DFT results

Task: estimate the PBEsol+DMFT result for iron monostannide (FeSn) (Cmmm, No. 65).
Answer: electronic specific heat coefficient C<sub>el</sub>/T 76.40 mJ/(mol K²)

Q: What does r2SCAN, harmonic, at constant volume give for Ir<sub>3</sub>Ni<sub>2</sub>Th (P6/mmm, No. 191)?
A: The isochoric heat capacity at 298 K from r2SCAN harmonic lattice dynamics is 142.2 J/(mol K).